{"formula": "1T-NbTe2", "sg": "P-3m1", "xc": "PBE", "remark": "doubtful: it relaxed to a cell whose proportions differ from the given one's by over 8%", "near-Fermi-level density of states (DOS, window half-width ≈ 0.2 eV) [states/eV per atom]": 0.701, "⟨vF⟩ [10⁵ m/s]": 4.151}
{"formula": "C15 Rh2La", "sg": "Fd-3m", "xc": "r²SCAN", "r2SCAN electron-phonon resistivity at room temperature in the lowest-resistivity direction [μΩ·cm]": 27.71}